First-principles data

At the r²SCAN level, Sr3Zn4 in Cmcm shows a ΔE_hull of 18 meV atom⁻¹, a crystal binding energy relative to isolated atoms of 1.81 eV per atom, a total density of states (TDOS) at EF of 0.69 per eV per atom, a γ_bare of 11.34 mJ/(mol K²) and a mass density of 4.56 g/cm3.